When Mo3 Ti1 (Immm) is calculated with BEEF-vdW, the volume of the conventional unit cell is 126.7 Å³ and the number of formula units Z is 2.
We ran LDA on Bi1 Sb1 Se3 (Pmn2_1) and found that its volume of the conventional unit cell (Z = 4) is 534.4 Å³.
We ran r2SCAN+rVV10 on As2 Cd2 Ra1 (P-3m1) and found that its volume of the conventional unit cell (Z = 3) is 424.5 Å³.
When Cl1 Cu1 N1 (P-3m1) is calculated with r2SCAN+D3, the volume of the conventional unit cell is 111.0 Å³, the number of formula units Z is 2 and the volume per atom is 18.50 Å³.